Formula	Space group	Method	Lightness (L*)	Redness (a*)	CIELAB b* (+ yellow, − blue)	C*_ab
HfTi5Zn4	P4/mmm	r2SCAN meta-GGA	79	2	0.00	2
Sc4PdCuGa2	R-3m	r2SCAN meta-GGA	71	0.00	5	5
PaHCl2	P63/mmc	r2SCAN+rVV10	31	11	-11	15
Zr2Cu2P3	C2/m	r2SCAN meta-GGA	74	0.00	1	2
Rh8AuB5	C2/m	r2SCAN meta-GGA	76	3	5	6
SrRhIr2Ga4	R-3m	r2SCAN meta-GGA	78	-3	9	9
SrHf2S4	Cmcm	r2SCAN meta-GGA	57	-6	4	7
Ti3PtN	Imma	r2SCAN meta-GGA	75	2	4	5
CeLu3Ru3	R3m	r2SCAN meta-GGA	78	0.00	3	3
PdAuZnIn	F-43m	r2SCAN meta-GGA	73	7	-2	7
Ti2IrPt5	Pbam	r2SCAN meta-GGA	83	1	-4	5
Zr2CuB2	Cmmm	r2SCAN meta-GGA	69	4	-1	4
Fe5As	Cmmm	r2SCAN meta-GGA	79	2	4	5
BaMgPtAg	R3m	r2SCAN meta-GGA	77	1	11	11
Rh3Zn5	I4/mmm	r2SCAN meta-GGA	80	1	6	6
La3Zn2Ga3	Cmcm	r2SCAN meta-GGA	81	-1	1	2